Simulation summary

Compound	Symmetry	Method	Result
Hf3InP	Cmcm	r2SCAN	unscreened free-carrier plasma energy ħω_p 3.47 eV; lowest unscreened intraband plasma energy over electric-field directions 2.65 eV; lowest-energy plasmon 17.40 eV; solar absorptance αs (opaque) 49 %; visible transmittance T_vis at a film thickness of 10 nm 28 %; hyperbolic bandwidth 0.00 eV
AuHf2Pt9	P4/mmm	r2SCAN	unscreened free-carrier plasma energy ħω_p 4.34 eV; lowest unscreened intraband plasma energy over electric-field directions 3.37 eV; solar absorptance αs (opaque) 40 %; visible transmittance T_vis at a film thickness of 10 nm 11 %; hyperbolic bandwidth 0.00 eV; mean imaginary dielectric constant ε₂ due to interband transitions at wavelengths of 800 to 2500 nm 31